* Cu2Si (P4/nmm): r²SCAN unit cell volume 76.07 Å³, number of formula units Z 2